Simulation summary

Formula & Symmetry & Method & Remark & Result \\
\hline
TlMnLaMoO6 & F-43m & GGA-PBE & - & cell volume (Z = 4) 511.0 Å³ \\
SnZrO3 & Amm2 & GGA-PBEsol & - & cell volume (10 atoms) 142.4 Å³ \\
LiCuZr2S4 & P2/m & GGA-PBEsol & - & cell volume (8 atoms) 131.1 Å³ \\
Ta2Si3C3Sn2 & R3m & rev-vdW-DF2 & - & cell volume (hexagonal axes, 30 atoms) 459.6 Å³; volume per atom 15.32 Å³ \\
Ti6Au4InPb & I4/mmm & HSE06 hybrid DFT & doubtful: the cells may be in different spin or electronic states, so their differences needn't come from the stated change & cell volume 423.1 Å³; number of atoms in the cell 24 \\
CsCl-type InLa & Pm-3m & GGA-PBEsol & - & cell volume (Z = 1) 59.01 Å³; volume per atom 29.50 Å³ \\
KBiFe2O5 & Cmc21 & HSE06+D3 & - & cell volume (36 atoms) 520.2 Å³ \\
Sr2Cu3Ga & Fmmm & r2SCAN meta-GGA & - & cell volume 1112 Å³; number of formula units Z 8 \\
Lu(SeO3)Cl & Pnma & r2SCAN meta-GGA & - & cell volume 426.5 Å³; number of atoms in the cell 24; volume per atom 17.77 Å³ \\
Gd4Pd3PtBi4 & P-43m & HSE06 hybrid DFT & - & cell volume (12 atoms) 304.3 Å³ \\
Ti5MoCo4 & P4/mmm & SOGGA & - & cell volume 130.6 Å³; number of formula units Z 1 \\
S & P3121 & PET-OMAD-S+D3(BJ) (machine-learned potential) & doubtful: it relaxed to a cell whose proportions differ from the given one's by over 8% & cell volume (3 atoms) 60.91 Å³ \\
Cs2CrCl4F2 & C2/m & r2SCAN+U+rVV10 & - & cell volume (Z = 2) 485.3 Å³ \\
MgGa2Te4 & C2 & MACE-MPA-0+D3(BJ) (machine-learned potential) & - & cell volume 442.8 Å³; number of formula units Z 2 \\
NiSeO4 & Cmcm & PBEsol+U & not the ground state & cell volume (24 atoms) 275.0 Å³ \\
GaSbO4 & P21/c & r2SCAN meta-GGA & - & cell volume (12 atoms) 130.4 Å³ \\